Calculated properties

Task: estimate the LDA result for Ag3Ga2 (P-3m1).
Answer: conventional cell volume 86.50 Å³, number of formula units Z 1 and volume per atom 17.30 Å³

Q: What does GGA-PBEsol give for Cs (Im-3m)?
A: The conventional cell volume is 217.0 Å³ and the number of atoms in the cell is 2.

Q: What does GGA-PBEsol give for Ca3GaO (Pm-3m)?
A: The conventional cell volume is 106.1 Å³ and the number of formula units Z is 1.

Task: estimate the Stillinger-Weber (force field) result for monoclinic Cd5HgS5Se (Pm, monoclinic).
Answer: conventional cell volume 608.4 Å³ and number of atoms in the cell 24

Q: What does MACE-MPA-0 (machine-learned potential) give for Pd3Co3Si2Ge (Pm)?
A: The conventional cell volume (9 atoms) is 118.0 Å³.

Task: estimate the r²SCAN result for trigonal KNaCu2Se2 (P-3m1, trigonal).
Answer: conventional cell volume (6 atoms) 131.5 Å³ and volume per atom 21.91 Å³

Task: estimate the GGA-PBEsol result for gamma-LiBO2.
Answer: conventional cell volume (Z = 4) 114.4 Å³

Task: estimate the PET-OMat-S (machine-learned potential) result for monoclinic Sc2Sb2S3Te3 (Cm, monoclinic).
Answer: conventional cell volume 593.8 Å³ and number of atoms in the cell 20

Task: estimate the r²SCAN result for trigonal PbGe2Si5 (P3m1, trigonal).
Answer: conventional cell volume 182.5 Å³ and number of atoms in the cell 8

Task: estimate the vdW-DF-cx result for orthorhombic SnSi3 (Fmm2, orthorhombic).
Answer: conventional cell volume 394.9 Å³ and number of atoms in the cell 16

Task: estimate the r²SCAN result for monoclinic Na3Ce2MgS6 (C2/m, monoclinic).
Answer: conventional cell volume 547.9 Å³ and number of atoms in the cell 24

Q: What does SCAN give for AlBSb2 (R3m)?
A: The conventional cell volume (hexagonal axes, Z = 3) is 284.3 Å³ and the volume per atom is 23.70 Å³.

Task: estimate the r²SCAN result for tetragonal CrAgAl2 (P4/mmm, tetragonal).
Answer: conventional cell volume (Z = 2) 123.0 Å³

Task: estimate the PBE+D3(BJ) result for trigonal Al4Te2SeS (P3, trigonal).
Answer: conventional cell volume 635.2 Å³ and number of formula units Z 3

Q: What does r2SCAN+rVV10 give for trigonal VNb3C2N2 (P3m1, trigonal)?
A: The conventional cell volume is 86.23 Å³, the number of formula units Z is 1 and the volume per atom is 10.78 Å³.

Q: What does r²SCAN give for hexagonal ScGaAlN3 (P6_3mc, hexagonal)?
A: The conventional cell volume is 144.6 Å³ and the number of atoms in the cell is 12.

Task: estimate the r2SCAN+rVV10 result for monoclinic Li2Al2SeSCl4 (Cc, monoclinic).
Answer: conventional cell volume 911.6 Å³ and number of formula units Z 4

Q: What does r²SCAN give for tetragonal MoRh3Al2 (P4/mmm, tetragonal)?
A: The conventional cell volume is 81.73 Å³ and the number of formula units Z is 1.

Q: What does HSE give for tetragonal Ru2Pd4NiPtGe4 (I-42m, tetragonal)?
A: The conventional cell volume is 361.2 Å³, the number of atoms in the cell is 24 and the volume per atom is 15.05 Å³.

Task: estimate the r2SCAN+D3(BJ) result for tetragonal SrLi4Ge3 (P4/mmm, tetragonal).
Answer: conventional cell volume 162.9 Å³ and number of formula units Z 1

Q: What does WC give for B1 KF?
A: The conventional cell volume (Z = 4) is 151.5 Å³.

Task: estimate the r2SCAN+D3(BJ) result for cubic KRbNaInF6 (F-43m, cubic).
Answer: conventional cell volume 619.4 Å³, number of atoms in the cell 40 and volume per atom 15.49 Å³

Q: What does r²SCAN give for tetragonal Zr2Ta2AgAu (P4mm, tetragonal)?
A: The conventional cell volume (6 atoms) is 115.0 Å³.

Task: estimate the GGA-PBEsol result for Co4PtNi (P6/mmm).
Answer: conventional cell volume 68.42 Å³, number of formula units Z 1 and volume per atom 11.40 Å³

Task: estimate the r²SCAN result for rhombohedral NdAu3Al7 (R-3c, rhombohedral).
Answer: conventional cell volume (hexagonal axes) 1201 Å³ and number of atoms in the cell 66

Q: What does PET-OMAD-S (machine-learned potential) give for orthorhombic Ga5PAsSb3 (Imm2, orthorhombic)?
A: The conventional cell volume is 509.4 Å³, the number of formula units Z is 2 and the volume per atom is 25.47 Å³.

Q: What does r²SCAN give for Ba2BiScO6 (Fm-3m)?
A: The conventional cell volume is 589.2 Å³, the number of formula units Z is 4 and the volume per atom is 14.73 Å³.

Task: estimate the r²SCAN result for YSc2Si2 (P4/mbm).
Answer: conventional cell volume 208.5 Å³ and number of formula units Z 2

Task: estimate the PET-OMAD-S (machine-learned potential) result for tetragonal InSe (I4/mcm, tetragonal).
Answer: conventional cell volume (16 atoms) 422.7 Å³

Q: What does r²SCAN give for tetragonal Zr6Pb2O (P4/mnc, tetragonal)?
A: The conventional cell volume (Z = 2) is 369.4 Å³.

Q: What does r²SCAN give for tetragonal Sc3Ga2N5 (I4/mmm, tetragonal)?
A: The conventional cell volume is 214.1 Å³ and the number of formula units Z is 2.

Task: estimate the r2SCAN+rVV10 result for C10H13ClN2O3S (P21).
Answer: conventional cell volume 595.2 Å³ and number of atoms in the cell 60